Simulation summary

## Tl2CrUCl8 (space group P-1)
r²SCAN+U+rVV10 results
electron band mass: 25.00 m_0

## BiSr₂Br₂ (space group I4/mmm, tetragonal)
PBEsol results
lowest zone-center optical phonon frequency (negative if imaginary): 28.00 cm^-1

## glassy Sn–Ga–Ge–O (24.3 at.% Sn, 8.7 at.% Ga, 1.7 at.% Ge and 65.2 at.% O)
r²SCAN with HSE06's shift results
remark: a learned potential made the glass
computed Tauc optical gap: 2.526 eV
n (λ = 633 nm): 2.015

## ScInB₂O₆ (space group R-3, rhombohedral), substitutional tin impurity at the indium site (Sn_In)
HSE06 results
trap level Et − Ev (+1/−1): 4.22 eV
trap depth Ec − Et (+1/−1): 1.76 eV

## Ba₂N₂F (space group C2/c, monoclinic), for T = 300 K
r2SCAN results
remark: metallic, and in good metals electrons carry most of the heat; the lattice part leaves out scattering by electrons, so may be too high
κph: 1.8 W m-1 K-1
lattice thermal conductivity κl in the absence of isotopic disorder: 1.8 W m-1 K-1
κL at 100 nm grain size: 1.5 W m-1 K-1
lattice thermal diffusivity (D_lat): 1.0 mm²/s
isochoric volumetric heat capacity: 1.78 MJ/(m³ K)

## BaLaF5 (space group P4/mmm)
HSE06 results
computed bandgap energy: 8.1 eV

## Zn₅Pd₄Hf (101) surface (space group P4/mmm, tetragonal), film 6.0 angstroms in thickness
HSE06 results
mean density of states in a window of roughly ±0.2 eV centred on EF: 0.401 states/eV per atom

## hexagonal hafnium diboride
HSEsol results
lattice parameter a: 3.122 angstrom
lattice parameter c: 3.452 angstrom
experiment: a = 3.14, c = 3.47 Å (C32)

## film of cubic Xe(100) on cubic CaSe(100)
r²SCAN+rVV10 results
work of separation: 0.216 J m⁻²
minimum distance across the interface d_min: 3.53 angstrom
potential step due to the interface dipole: -0.560 eV

## Mo₃W₁₃ (space group Amm2, orthorhombic)
r2SCAN results
reflectivity for light of wavelength 450 nm: 52 %
reflectivity for light of wavelength 550 nm: 57 %
reflectivity for light of wavelength 633 nm: 55 %
reflectivity for light of wavelength 650 nm: 55 %

## CuP₄Se₃I (space group Cmce, orthorhombic)
r²SCAN+rVV10 results
mean atomic volume: 26 A^3/atom

## C₂H₁₂Ga₂N₂ (space group P2₁/c, monoclinic)
HSE06+D3(BJ) results
computed direct gap Eg,dir: 6.096 eV

## Ca5Au2Ge (space group I4/mcm)
r2SCAN results
Drude plasma frequency: 1.91 eV
rms electron group velocity at EF: 3.26 ×10⁵ m/s
product of resistivity and mean free path: 47.8 ×10⁻¹⁶ Ω m²
minimum plasma frequency: 1.86 eV
largest principal plasma frequency: 1.93 eV
ρ × λ (best axis): 46.6 ×10⁻¹⁶ Ω m²

## MnZnO₂ (space group Pna2₁, orthorhombic)
r²SCAN+U results
shear modulus G: 32.0 GPa
Young's modulus: 89.0 GPa
Poisson's ratio (μ): 0.39
ρ: 5.03 g/cm3
hydrostatic bulk modulus: 134 GPa
universal anisotropic index: 0.06

## AgSc₂YN (space group P4/mmm, tetragonal)
r2SCAN results
⟨ε2^inter⟩ (800–2500 nm): 18

## Ni₂S (space group Cmc2₁, orthorhombic)
r2SCAN results
EFG Vzz (S): -2.24 ×10²¹ V/m²
sulfur electric field gradient (EFG) asymmetry parameter: 0.24
S quadrupolar coupling constant CQ (absolute value): 3.75 MHz
max. NQR freq. (S): 1.89 MHz

## C₁₂H₆Cl₄ (space group C2/c, monoclinic)
r²SCAN+rVV10 results
electron mass parallel to the c-axis: 0.95 m_0
me* along b: 1.8 m_0

## InFe₂Ba₃O₉ (space group P-3m1, trigonal)
HSE06 results
computed bandgap energy: 0.0 eV

## CuSe₂/4H-SiC(0001) interface
r2SCAN results
areal energy density of the interface: 1.17 J m⁻²

## silicon oxide phosphate (space group R-3, rhombohedral), copper interstitial (Cuᵢ)
r²SCAN with HSE06 band edges results
unpaired electron count at charge +2: 1
unpaired electron count at charge +1: 0.00
unpaired electron count at charge -1: 0.00

## CaSr₂O₃ (space group P-3m1, trigonal), (0001) plane strained biaxially by +0.5%
PBEsol results
lowest zone-center optical phonon frequency (negative if imaginary): 98.48 cm^-1
average κL at 300 K: 6.484 W m-1 K-1
lattice thermal conductivity κ⊥ (normal to c) at 300 K: 6.500 W m-1 K-1
c-axis lattice thermal conductivity at 300 K: 6.453 W m-1 K-1
lattice thermal conductivity (κxx + κyy + κzz)/3 at 300 K with one isotope per element: 6.505 W m-1 K-1

## Au₃V₂P₃ (space group Pmmn, orthorhombic)
r²SCAN+rVV10 results
remark: the magnetic order is undecided
maximum local magnetic moment: 0.56 Bohr magnetons
saturation magnetization: 0.03 T
absolute DOS spin polarization at EF: 6 %
energy of the lowest non-ferromagnetic order relative to the ferromagnetic state: 0.0 meV per magnetic atom

## CdHgS₂ (010) surface (space group Pmn2₁, orthorhombic), outermost layer half a plane of HgS, subsurface CdS, from the bulk band edges
HSE06 results
surface electron affinity (EA): 5.6 eV

## Cs₃OCl (space group Pnma, orthorhombic)
r²SCAN+rVV10 results
average on-site force constant of Cs: 37 N/m
average on-site force constant of O: 44 N/m
average on-site force constant of Cl: 25 N/m